Calculated properties

r²SCAN gives MgSi2 (space group R-3m) a states at the Fermi level of 0.24 per eV per atom.
r²SCAN+rVV10 with HSE06 band edges predicts that a SiO2 (100) [P41212]/rock-salt LiF (100) heterostructure has a valence offset (film less substrate) of 1.65 eV and a conduction offset (film less substrate) of -2.65 eV.
r²SCAN+rVV10 gives ulexite (NaCaB5O6(OH)6·5H2O) an energy above hull of 0.0 meV/atom, a cohesive energy of 4.78 eV/atom and a density of 2.05 g/cm³. When it is measured, the density is 1.96 g/cm³ (ulexite, 293 K).
r²SCAN predicts that N substituting for O (NO) in InGaZnO4 (IGZO) (space group P2/m) (ordered mixed crystal) has a transition level above valence band (0/-1) of 1.29 eV.
r²SCAN+rVV10 gives the rhombohedral Bi2Te3 (0001)/cubic PbS (111) interface a work of separation of 0.31 J/m² and a shortest distance across of 3.52 Å.
r²SCAN gives Ti9W4Co (space group P63/mmc) a volume of 17 Å³/atom.
r²SCAN gives Ga2MoO6 (space group Pbcn) a formation energy of -2.0 eV/atom.
GW (G₀W₀@r²SCAN) gives SrNb4O11 (space group P6322) a calculated band gap of 4.3 eV.
r²SCAN+rVV10 gives K4LiCe3Se8 (space group R-3m) a field gradient Vzz (Li) of 0.02 ×10²¹ V/m².
HSE06 predicts that WCu5 (space group R32) has an elastic constant C13 of 87.57 GPa, an elastic constant C33 of 254.6 GPa, an elastic constant C44 of 33.06 GPa, a largest spin moment on one atom of 1.164 μB, a Poisson's ratio (Hill average) of 0.355 and a longitudinal speed of sound in a polycrystal of 4.458 km/s.
PBEsol predicts that Os4Ni5 (space group I4/mmm) (remark: without LO-TO splitting) has a highest zone-center phonon of 259 cm-1.
r²SCAN+U predicts that NiTiF6 (space group R-3) has a magnetic moment of 0.0 μB/atom.
r²SCAN predicts that Pd4AgAl (space group P4/mmm) has a reflectance (450 nm) of 51 %, a reflectance (550 nm) of 54 %, a reflectance (633 nm) of 58 % and a reflectance (650 nm) of 58 %.
r²SCAN+rVV10 predicts that HgIn2SiSe4S2 (space group P-4) has a calculated band gap of 1.1 eV.
r²SCAN+rVV10 gives PrHBrCl (space group R3m) an electron mass (in the ab plane) of 1.2 m_e and an electron mass (along c) of 4.5 m_e.
r²SCAN predicts that SrPd5As3 (space group Cmcm) has a mean Bader charge (Sr) of 1.48 e, a mean Bader charge (Pd) of -0.19 e and a mean Bader charge (As) of -0.18 e.
r²SCAN + SOC gives gibbsite aluminum hydroxide a r2SCAN gap with the coupling of 6.13 eV.
HSE06+D3 predicts that a 2D sheet of GaTeSiAs (space group P3m1) (N = 2 layers) has a cleavage energy of 0.2 J/m2.
r²SCAN gives KTe (dipotassium ditelluride) (space group Pbam) an elastic Debye temperature of 158.2 K.
r²SCAN+U gives Rb7SmFe6O2(PO4)8 (space group P-1) an elastic constant (C24) of -3.1 GPa, an elastic constant (C25) of 8.4 GPa, an elastic constant (C26) of 2.1 GPa, an elastic constant (C34) of 3.5 GPa, an elastic constant (C35) of 6.5 GPa and an elastic constant (C36) of -4.4 GPa.
r²SCAN gives Cu3CrTe2S2 (space group Cmm2) a states at Fermi level with spin-orbit coupling of 0.27 per eV per atom.
r²SCAN with HSE06 band edges predicts that F on Se's site in ZnRh2Se4 (space group Fd-3m) (remark: further charges may be stable) has a transition level above valence band (+1/0) of 1.08 eV and a transition level below conduction band (+1/0) of 0.25 eV.
r²SCAN predicts that SnV4O12 (space group C2) has a formation energy of -2.3 eV/atom.
PBEsol gives Ti2NbMoC3 (space group Cm) a formation energy of -0.7 eV/atom.